Sr2CoMoO6 (P2_1/c)
functional: r2SCAN+U
elastic tensor component C11: 239 GPa
elastic tensor component C12: 94.5 GPa
elastic tensor component C13: 123 GPa
elastic tensor component C22: 233 GPa
elastic tensor component C23: 101 GPa
elastic tensor component C33: 220 GPa

Ba2MoO5 (Pna21)
functional: DFT-r2SCAN
elastic tensor component C11: 95.8 GPa
elastic tensor component C12: 60.2 GPa
elastic tensor component C13: 20.0 GPa
elastic tensor component C22: 157 GPa
elastic tensor component C23: 61.9 GPa
elastic tensor component C33: 119 GPa